First-principles data

hexagonal Zr6CuGa2 (space group P-62m, no. 189) by r²SCAN -> CIE L* 80, a* -2, colour coordinate b* 7, CIELAB chroma C* 7
orthorhombic La2Pt9Al (space group Cmmm, no. 65) by r²SCAN -> CIE L* 83, a* 0.00, colour coordinate b* 4, CIELAB chroma C* 4
Cu2O2F (space group I4/mmm) by r²SCAN -> CIE L* 79, a* -4, colour coordinate b* 20, CIELAB chroma C* 21
pyrite-type osmium diselenide by r²SCAN -> CIE L* 74, a* -3, colour coordinate b* 1, CIELAB chroma C* 3
monoclinic La3Cu2Sn4 (space group C2/m, no. 12) by r²SCAN -> CIE L* 76, a* 2, colour coordinate b* 0.00, CIELAB chroma C* 3
tetragonal Ta5GaSi2 (space group I4/mcm, no. 140) by r²SCAN -> CIE L* 76, a* 1, colour coordinate b* 4, CIELAB chroma C* 4
orthorhombic Mg2IrP (space group Amm2, no. 38) by r²SCAN -> CIE L* 76, a* 4, colour coordinate b* 0.00, CIELAB chroma C* 4
rhombohedral MgZr2Rh4Zn (space group R-3m, no. 166) by r²SCAN -> CIE L* 71, a* -1, colour coordinate b* -6, CIELAB chroma C* 6
tetragonal CaHfRh2 (space group P4/mmm, no. 123) by r²SCAN -> CIE L* 74, a* -1, colour coordinate b* 14, CIELAB chroma C* 14
trigonal Mg3PtAg2 (space group P-3m1, no. 164) by r²SCAN -> CIE L* 88, a* 1, colour coordinate b* 2, CIELAB chroma C* 2
tetragonal Pd12SnBi3 (space group P4/mmm, no. 123) by r²SCAN -> CIE L* 85, a* 1, colour coordinate b* 1, CIELAB chroma C* 1
Ba2AgSe3 (space group Cmcm) by r2SCAN+rVV10 -> CIE L* 40, a* -2, colour coordinate b* -15, CIELAB chroma C* 15